Calculations on Sn3RuLa [I4mm] with PBEsol+DMFT yield an electronic heat capacity coefficient γ of 4.850 mJ/(mol K²).
Calculations on FeZr3N [Cmcm] with PBEsol+DMFT yield an electronic heat capacity coefficient γ of 9.790 mJ/(mol K²).
Calculations on GaAl2Zn6V3 [C2/m] (under biaxial strain of -2.25% in the (001) plane) with PBEsol+DMFT yield an electronic heat capacity coefficient γ of 13.06 mJ/(mol K²).
Calculations on RuMo [P-6m2] with PBEsol+DMFT yield an electronic heat capacity coefficient γ of 4.816 mJ/(mol K²).
Calculations on Zr2SiGeO8 [I-4m2] with PBEsol yield a mean linear thermal expansion coefficient at 300 K of 2.627 10⁻⁶/K, a mean Grüneisen parameter at 300 K of 0.640, a heat capacity at constant pressure at 300 K of 211.4 J/(mol K) and an entropy at 298.15 K of 193.0 J/(mol K).
Calculations on MgNbPt2 [P4/mmm] with PBEsol+DMFT yield an electronic heat capacity coefficient γ of 3.484 mJ/(mol K²).
Calculations on Al2Fe3Cr [Cmmm] with r2SCAN yield an energy above hull of 162 meV/atom, a cohesive energy of 4.16 eV/atom, a states at Fermi level of 0.62 per eV per atom, an unenhanced Sommerfeld coefficient of 8.82 mJ/(mol K²) and a density of 6.25 g/cm³.
Calculations on InPdCa [P-62m] with r2SCAN yield an energy above hull of 23 meV/atom, a cohesive energy of 3.61 eV/atom, a states at Fermi level of 0.59 per eV per atom, an unenhanced Sommerfeld coefficient of 4.20 mJ/(mol K²) and a density of 6.42 g/cm³.
Calculations on U3Rb4Se10 [I4/mmm] with r2SCAN+rVV10 yield an energy above hull of 46 meV/atom, a cohesive energy of 4.22 eV/atom, a states at Fermi level of 0.36 per eV per atom, an unenhanced Sommerfeld coefficient of 14.4 mJ/(mol K²), a density of 5.37 g/cm³ and a formation energy with spin-orbit coupling of -1.390 eV/atom.
Calculations on Ir2Ba2Si2B [C2/m] with r2SCAN yield an energy above hull of 37 meV/atom, a cohesive energy of 5.60 eV/atom, a states at Fermi level of 0.33 per eV per atom, an unenhanced Sommerfeld coefficient of 5.46 mJ/(mol K²), a density of 7.55 g/cm³ and a formation energy with spin-orbit coupling of -0.752 eV/atom.
With PBEsol+DMFT, we obtain for Ni3Si [Pm-3m] an electronic heat capacity coefficient γ of 7.140 mJ/(mol K²).
Calculations on TbBS3 [Pna21] with r2SCAN yield an isochoric heat capacity (50 K) of 25.5 J/(mol K), an isochoric heat capacity (100 K) of 57.0 J/(mol K), an isochoric heat capacity (200 K) of 88.0 J/(mol K), an isochoric heat capacity (298 K) of 101.5 J/(mol K), an isochoric heat capacity (600 K) of 117.0 J/(mol K) and an isochoric heat capacity (1000 K) of 121.5 J/(mol K).
With r2SCAN+rVV10, we obtain for Ba3TeSe2 [P-3m1] a vibrational entropy (50 K) of 49.8 J/(mol K), a vibrational entropy (100 K) of 126.6 J/(mol K), a vibrational entropy (200 K) of 222.0 J/(mol K), a vibrational entropy (298 K) of 279.6 J/(mol K), a vibrational entropy (600 K) of 383.4 J/(mol K) and a vibrational entropy (1000 K) of 459.6 J/(mol K).
With r2SCAN, we obtain for HfIrIn [P-62m] an energy above hull of 38 meV/atom, a cohesive energy of 5.99 eV/atom, a states at Fermi level of 0.31 per eV per atom, an unenhanced Sommerfeld coefficient of 2.19 mJ/(mol K²), a density of 14.52 g/cm³ and a formation energy with spin-orbit coupling of -0.698 eV/atom.
With r2SCAN, we obtain for AuPd8 [I4/mmm] an energy above hull of 7 meV/atom, a cohesive energy of 4.04 eV/atom, a states at Fermi level of 1.53 per eV per atom, an unenhanced Sommerfeld coefficient of 32.40 mJ/(mol K²), a density of 12.7 g/cm³ and a formation energy with spin-orbit coupling of -0.023 eV/atom.
With r2SCAN, we obtain for Sn2Zn2Y [Cmcm] an energy above hull of 54 meV/atom, a cohesive energy of 3.09 eV/atom, a states at Fermi level of 0.26 per eV per atom, an unenhanced Sommerfeld coefficient of 3.05 mJ/(mol K²), a density of 7.14 g/cm³ and a formation energy with spin-orbit coupling of -0.374 eV/atom.
Calculations on Pd4Mg4La3 [Immm] with r2SCAN yield an energy above hull of 18 meV/atom, a cohesive energy of 3.84 eV/atom, a states at Fermi level of 0.57 per eV per atom, an unenhanced Sommerfeld coefficient of 14.7 mJ/(mol K²) and a density of 6.20 g/cm³.
With r2SCAN+rVV10, we obtain for CsAgNpS3 [Cmcm] a vibrational entropy (50 K) of 37.2 J/(mol K), a vibrational entropy (100 K) of 90.6 J/(mol K), a vibrational entropy (200 K) of 171.0 J/(mol K), a vibrational entropy (298 K) of 225.6 J/(mol K), a vibrational entropy (600 K) of 327.0 J/(mol K) and a vibrational entropy (1000 K) of 402.6 J/(mol K).
With r2SCAN+U, we obtain for Pu7AsBr12 [R-3] an energy above hull of 4 meV/atom, a states at Fermi level of 0.60 per eV per atom, an unenhanced Sommerfeld coefficient of 28.2 mJ/(mol K²), a density of 6.28 g/cm³ and a states at Fermi level with spin-orbit coupling of 0.91 per eV per atom.
With r2SCAN, we obtain for SnAg3Sr3 [C2/m] an energy above hull of 88 meV/atom, a cohesive energy of 2.84 eV/atom, a states at Fermi level of 0.44 per eV per atom, an unenhanced Sommerfeld coefficient of 7.28 mJ/(mol K²), a density of 5.34 g/cm³ and a formation energy with spin-orbit coupling of -0.374 eV/atom.
With r2SCAN, we obtain for SnMg2GeN4 [Pmn2_1] a vibrational entropy (50 K) of 5.6 J/(mol K), a vibrational entropy (100 K) of 24.8 J/(mol K), a vibrational entropy (200 K) of 75.2 J/(mol K), a vibrational entropy (298 K) of 124.8 J/(mol K), a vibrational entropy (600 K) of 238.4 J/(mol K) and a vibrational entropy (1000 K) of 334.4 J/(mol K).
Calculations on amorphous aluminum hafnium titanium oxide (Al0.56Hf0.39Ti0.05O1.72) with r2SCAN+rVV10 (remark: a learned potential made the glass) yield a vibrational entropy at 300 K of 1.96 k_B per atom and a zero-point energy of 80.1 meV/atom.
Calculations on Ir3Fe [Pm-3m] with r2SCAN yield an energy above hull of 31 meV/atom, a cohesive energy of 6.59 eV/atom, a states at Fermi level of 0.93 per eV per atom, an unenhanced Sommerfeld coefficient of 8.80 mJ/(mol K²), a density of 19.05 g/cm³ and a formation energy with spin-orbit coupling of -0.088 eV/atom. Measurements on Ir3Fe (Pm-3m) find a density of 19.3 g/cm³ (chengdeite, X-ray density).
Calculations on Al-alloyed AgIn2 (Al site fraction 2/16 on the In sublattice) with r2SCAN yield a volume change on forming from the elements of -2.78 %, a heat of formation of -0.0118 eV/atom and an energy above competing phases of 0.029 eV/atom.
Calculations on Cr4Mo3V [Pmmm] with r2SCAN yield an energy above hull of 160 meV/atom, a cohesive energy of 4.33 eV/atom, a states at Fermi level of 0.40 per eV per atom, an unenhanced Sommerfeld coefficient of 7.52 mJ/(mol K²) and a density of 8.44 g/cm³.
Calculations on AlGaInN3 [Cm] with PET-OMAD-S (machine-learned potential) yield a lowest optical phonon at the zone centre (negative if imaginary) of 129.4 cm⁻¹, a mean linear thermal expansion coefficient at 300 K of 3.545 10⁻⁶/K, a mean Grüneisen parameter at 300 K of 0.740, a heat capacity at constant pressure at 300 K of 106.92 J/(mol K) and an entropy at 298.15 K of 103.32 J/(mol K).
With r2SCAN, we obtain for Pd3Ba [R-3m] an energy above hull of 0.0 meV/atom, a cohesive energy of 4.10 eV/atom, a states at Fermi level of 0.78 per eV per atom, an unenhanced Sommerfeld coefficient of 7.36 mJ/(mol K²) and a density of 9.30 g/cm³.
Calculations on Al3Au4Cu2 [C2/c] with r2SCAN yield an energy above hull of 50 meV/atom, a cohesive energy of 3.85 eV/atom, a states at Fermi level of 0.27 per eV per atom, an unenhanced Sommerfeld coefficient of 5.67 mJ/(mol K²), a density of 11.78 g/cm³ and a formation energy with spin-orbit coupling of -0.281 eV/atom.
Calculations on ZnRhLa3 [C2/m] with r2SCAN yield an energy above hull of 49 meV/atom, a cohesive energy of 4.20 eV/atom, a states at Fermi level of 0.71 per eV per atom, an unenhanced Sommerfeld coefficient of 8.35 mJ/(mol K²) and a density of 6.91 g/cm³.
With harmonic phonons (r2SCAN, with PBEsol+U's Born charges), we obtain for Ti2MnO6 [P4_2/mnm] a ratio of the lowest phonon gap's upper edge to its lower (1 if there is no gap) by r2SCAN of 1.08, a zero-point energy by r2SCAN of 73.7 meV per atom, a vibrational entropy at 298 K by r2SCAN of 143.1 J/(mol K) and a harmonic heat capacity at 298 K by r2SCAN of 163.8 J/(mol K).
With r2SCAN, harmonic, we obtain for RhZr4N2 [I4/mmm] a ratio of the lowest phonon gap's upper edge to its lower (1 if there is no gap) by r2SCAN of 1.83, a zero-point energy by r2SCAN of 46.0 meV per atom and a vibrational entropy at 298 K by r2SCAN of 189.7 J/(mol K).
Calculations on Sr3Ag2Zn4 [C2/m] with r2SCAN yield an energy above hull of 14 meV/atom, a cohesive energy of 2.15 eV/atom, a states at Fermi level of 0.66 per eV per atom, an unenhanced Sommerfeld coefficient of 14.04 mJ/(mol K²) and a density of 5.31 g/cm³.